First-principles data

Compound  Space group  Theory  Total magnetic moment [μB per formula unit]
MAX-phase V2GaC  -  DFT-r2SCAN  0.00
Mg2ZnSeS2  No. 36  DFT-r2SCAN  0.00
Ag2CoSnS4  No. 82  DFT-HSE06  0.00
Cs2AgLuI6  No. 225  r2SCAN+rVV10  0.00